At the r2SCAN + SOC level, Ni9CuSb2 (space group P4/mmm) shows a net spin magnetization of 0.12 T.

According to r²SCAN, the (01-12) surface of SrLaCuZnSi2 (space group P3m1) has an E_surf of 0.96 J/m2.

At the AM05+U+SOC level, H4FeO2Br2 (space group C2/m) (remark: doubtful) shows a hole effective mass (harmonic mean over directions) of 2.283 m_0.

At the PBEsol level, SrSb3 (space group C2/m) shows a softest optical mode frequency at q = 0 (negative if unstable) of 27.88 cm^-1.

At the full matrix elements in PBEsol, on HSE06's bands level, tetragonal PtS shows an electron mobility calculated with full electron–phonon matrix elements of 360 cm2/V·s and a μh from full matrix elements of 380 cm2/V·s.

According to HSE06, Zr2N (space group I41/amd) has a softest optical mode frequency at q = 0 (negative if unstable) of 165.1 cm^-1.

According to HSE06, AcI2F (space group R3m) has a calculated band gap Eg of 4.28 eV.

At the r²SCAN level, Sr3Ga3Ge2TaO14 (space group P321) shows a max. EO coefficient rij of 0.75 pm/V, a largest EO figure of merit n³r of 4.52 pm/V and a max. EO figure of merit n³r/εr (εr parallel to the field) of 0.39 pm/V.

According to rev-vdW-DF2, TlH2N (space group P21/m) (+1% biaxial strain in the (001) plane) (remark: doubtful: a label or description may not fit the structure that was computed) has a CBM effective mass of 0.35 m_0.

At the r²SCAN level, LaW2B6 (space group Immm) shows a ρλ along the worst axis of 15.7 ×10⁻¹⁶ Ω m².

At the r2SCAN+rVV10 level, Rb3Sc2PaTe6 (space group C2/m) shows a net magnetization of 0.00 μB/atom.

At the HSE06 level, Rb3NaNi2Cl9 (space group P-3m1) shows a largest magnitude of the magnetisation integrated over one Ni-centred atomic sphere of 1.53 Bohr magnetons.